Simulation summary

Q: What does rev-vdW-DF2 give for trigonal La<sub>2</sub>AsI<sub>2</sub> (space group P-3m1, trigonal)?
A: The total spin moment is 0.00 μB/formula unit.

Task: estimate the r²SCAN+rVV10 result for monoclinic Co<sub>3</sub>Pd<sub>2</sub>Mn (space group C2/m, monoclinic) (remark: another spin order may be lower).
Answer: total spin moment 10.39 μB/formula unit

Task: estimate the DFT-PBEsol result for Ta4NiC4 (space group I4/m).
Answer: total spin moment 0.00 μB/formula unit

Q: What does vdW-DF-cx give for triclinic Tl<sub>2</sub>Sb<sub>2</sub>TeSe<sub>2</sub>S (space group P-1, triclinic)?
A: The total spin moment is 0.00 μB/formula unit.

Q: What does DFT-HSE06 give for tetragonal GaFe<sub>6</sub>Ge (space group P4/mmm, tetragonal) (remark: doubtful: it relaxed to a cell whose proportions differ from the given one's by over 8%)?
A: The total spin moment is 17.81 μB/formula unit.

Q: What does DFT-r2SCAN give for trigonal Mn<sub>2</sub>GeO<sub>6</sub> (space group P-31m, trigonal)?
A: The total spin moment is 0.00 μB/formula unit.

Q: What does DFT-PBEsol give for tetragonal NiPtFe<sub>2</sub> (space group I4/mmm, tetragonal)?
A: The total spin moment is 6.48 μB/formula unit.

Q: What does AM05 give for monoclinic PtNiCo<sub>3</sub>Fe<sub>3</sub> (space group C2/m, monoclinic) (remark: another spin order may be lower)?
A: The total spin moment is 13.70 μB/formula unit.